First-principles data

- Ti3W (Fm-3m), at 600 K: DFT (r2SCAN) phonon frequency at which cumulative κ_lat reaches 50% of the total 76 cm^-1, phonon frequency at which cumulative κ_lat reaches 90% of the total 181 cm^-1
- Ca₂RhNbO₆ (P2₁/c), at 300 kelvin: DFT (r2SCAN) phonon frequency at which cumulative κ_lat reaches 50% of the total 79 cm^-1, phonon frequency at which cumulative κ_lat reaches 90% of the total 224 cm^-1
- Hf₂Ru₃Sb₂ (R3m), at 300 kelvin: DFT (r2SCAN) phonon frequency at which cumulative κ_lat reaches 50% of the total 72 cm^-1, phonon frequency at which cumulative κ_lat reaches 90% of the total 158 cm^-1
- NiZrTeO₆ (P3̄1c), at 600 kelvin: r2SCAN+U phonon frequency at which cumulative κ_lat reaches 50% of the total 65 cm^-1, phonon frequency at which cumulative κ_lat reaches 90% of the total 288 cm^-1